First-principles data

crystal; space group; theory; result
BaAgScSe3; Cmcm, #63; r2SCAN+rVV10; "Ag RMS displacement per axis at 298 K 0.123 Å; Ba RMS displacement per axis at 298 K 0.109 Å; Sc RMS displacement per axis at 298 K 0.103 Å; Se RMS displacement per axis at 298 K 0.099 Å"
Na3OsH7; P4_2/mnm, #136; r2SCAN; "Na RMS displacement per axis at 298 K 0.154 Å; Os RMS displacement per axis at 298 K 0.096 Å; H RMS displacement per axis at 298 K 0.192 Å"
CaAlH5; P2_1/c, #14; r2SCAN; "Ca RMS displacement per axis at 298 K 0.101 Å; Al RMS displacement per axis at 298 K 0.092 Å; H RMS displacement per axis at 298 K 0.159 Å"
BaY2Se4; Pnma, #62; r2SCAN+rVV10; "Ba RMS displacement per axis at 298 K 0.098 Å; Y RMS displacement per axis at 298 K 0.091 Å; Se RMS displacement per axis at 298 K 0.094 Å"
Rb2SeO4; Pnma; r2SCAN; "Rb RMS displacement per axis at 298 K 0.146 Å; Se RMS displacement per axis at 298 K 0.115 Å; O RMS displacement per axis at 298 K 0.177 Å"
Sc4Co7Ge6; Im-3m, #229; r2SCAN; "Sc RMS displacement per axis at 298 K 0.074 Å; Co RMS displacement per axis at 298 K 0.065 Å; Ge RMS displacement per axis at 298 K 0.067 Å"
Sr2CdAs2; Cmc21; r2SCAN+rVV10; "Sr RMS displacement per axis at 298 K 0.108 Å; Cd RMS displacement per axis at 298 K 0.107 Å; As RMS displacement per axis at 298 K 0.100 Å"
CsZn4(BO3)3; P2/c, #13; r2SCAN; "Cs RMS displacement per axis at 298 K 0.128 Å; Zn RMS displacement per axis at 298 K 0.097 Å; B RMS displacement per axis at 298 K 0.092 Å; O RMS displacement per axis at 298 K 0.112 Å"
HfAu3; Pmmn; r2SCAN; "Hf RMS displacement per axis at 298 K 0.076 Å; Au RMS displacement per axis at 298 K 0.083 Å"
MgSnBi2; I-42d; r2SCAN+rVV10; "Mg RMS displacement per axis at 298 K 0.180 Å; Sn RMS displacement per axis at 298 K 0.153 Å; Bi RMS displacement per axis at 298 K 0.158 Å"
MgV2O6; C2/m, #12; r2SCAN; "Mg RMS displacement per axis at 298 K 0.096 Å; V RMS displacement per axis at 298 K 0.075 Å; O RMS displacement per axis at 298 K 0.106 Å"
LiMn3(HSeO3)6(SeO3)2; R-3, #148; r2SCAN+U; "Li RMS displacement per axis at 298 K 0.143 Å; Mn RMS displacement per axis at 298 K 0.092 Å; H RMS displacement per axis at 298 K 0.164 Å; Se RMS displacement per axis at 298 K 0.104 Å; O RMS displacement per axis at 298 K 0.128 Å"
zero-dimensional perovskite Cs4PbBr6; R-3c, #167; r2SCAN+rVV10; "Cs RMS displacement per axis at 298 K 0.182 Å; Pb RMS displacement per axis at 298 K 0.144 Å; Br RMS displacement per axis at 298 K 0.175 Å"
BaBiBO4; P2_1/m, #11; r2SCAN; "Ba RMS displacement per axis at 298 K 0.097 Å; Bi RMS displacement per axis at 298 K 0.100 Å; B RMS displacement per axis at 298 K 0.096 Å; O RMS displacement per axis at 298 K 0.106 Å"
Ba2SiSe4; P2_1/m, #11; r2SCAN+rVV10; "Ba RMS displacement per axis at 298 K 0.123 Å; Si RMS displacement per axis at 298 K 0.106 Å; Se RMS displacement per axis at 298 K 0.124 Å"
Bi3Se4Br; C2/m; r2SCAN+rVV10; "Bi RMS displacement per axis at 298 K 0.131 Å; Se RMS displacement per axis at 298 K 0.119 Å; Br RMS displacement per axis at 298 K 0.144 Å"
Zr2Ni2AlBi; I-42d, #122; r2SCAN; "Zr RMS displacement per axis at 298 K 0.066 Å; Ni RMS displacement per axis at 298 K 0.070 Å; Al RMS displacement per axis at 298 K 0.074 Å; Bi RMS displacement per axis at 298 K 0.065 Å"
Cs2LiPO4; Cmc21; r2SCAN; "Cs RMS displacement per axis at 298 K 0.131 Å; Li RMS displacement per axis at 298 K 0.124 Å; P RMS displacement per axis at 298 K 0.102 Å; O RMS displacement per axis at 298 K 0.128 Å"
BaLa2F8; C2/m, #12; r2SCAN; "Ba RMS displacement per axis at 298 K 0.108 Å; La RMS displacement per axis at 298 K 0.088 Å; F RMS displacement per axis at 298 K 0.139 Å"
Ni(ClO4)2; R-3, #148; r2SCAN+rVV10; "Ni RMS displacement per axis at 298 K 0.098 Å; Cl RMS displacement per axis at 298 K 0.095 Å; O RMS displacement per axis at 298 K 0.122 Å"
Ca2YAgS4; P2/m, #10; r2SCAN; "Ag RMS displacement per axis at 298 K 0.246 Å; Ca RMS displacement per axis at 298 K 0.097 Å; Y RMS displacement per axis at 298 K 0.088 Å; S RMS displacement per axis at 298 K 0.093 Å"
Ba2In2O5; Ima2; r2SCAN; "Ba RMS displacement per axis at 298 K 0.088 Å; In RMS displacement per axis at 298 K 0.078 Å; O RMS displacement per axis at 298 K 0.102 Å"
Sr(OH)I; Pnma, #62; r2SCAN; "Sr RMS displacement per axis at 298 K 0.134 Å; O RMS displacement per axis at 298 K 0.130 Å; H RMS displacement per axis at 298 K 0.221 Å; I RMS displacement per axis at 298 K 0.141 Å"
Zn2Si2AsP3; C2, #5; r2SCAN; "Zn RMS displacement per axis at 298 K 0.094 Å; Si RMS displacement per axis at 298 K 0.077 Å; As RMS displacement per axis at 298 K 0.079 Å; P RMS displacement per axis at 298 K 0.079 Å"
Dy2CdTe4; Fd-3m; r2SCAN+rVV10; "Dy RMS displacement per axis at 298 K 0.124 Å; Cd RMS displacement per axis at 298 K 0.132 Å; Te RMS displacement per axis at 298 K 0.121 Å"
Na2ZnCl4; Pnma, #62; r2SCAN; "Na RMS displacement per axis at 298 K 0.175 Å; Zn RMS displacement per axis at 298 K 0.153 Å; Cl RMS displacement per axis at 298 K 0.163 Å"
MgZnTeSe; R3m, #160; r2SCAN+rVV10; "Mg RMS displacement per axis at 298 K 0.125 Å; Zn RMS displacement per axis at 298 K 0.126 Å; Te RMS displacement per axis at 298 K 0.110 Å; Se RMS displacement per axis at 298 K 0.114 Å"
NaCrSeS; R3m, #160; r2SCAN; "Na RMS displacement per axis at 298 K 0.123 Å; Cr RMS displacement per axis at 298 K 0.078 Å; Se RMS displacement per axis at 298 K 0.083 Å; S RMS displacement per axis at 298 K 0.084 Å"
Sm2SCl4; C2/c, #15; r2SCAN; "Sm RMS displacement per axis at 298 K 0.096 Å; S RMS displacement per axis at 298 K 0.094 Å; Cl RMS displacement per axis at 298 K 0.123 Å"
2H-CuScO2; P63/mmc; r2SCAN; "Cu RMS displacement per axis at 298 K 0.119 Å; Sc RMS displacement per axis at 298 K 0.075 Å; O RMS displacement per axis at 298 K 0.077 Å"
NdPS; Pnma, #62; r2SCAN; "Nd RMS displacement per axis at 298 K 0.075 Å; P RMS displacement per axis at 298 K 0.085 Å; S RMS displacement per axis at 298 K 0.079 Å"
La2TiVO6; P2_1/c, #14; r2SCAN+U; "La RMS displacement per axis at 298 K 0.074 Å; Ti RMS displacement per axis at 298 K 0.061 Å; V RMS displacement per axis at 298 K 0.058 Å; O RMS displacement per axis at 298 K 0.083 Å"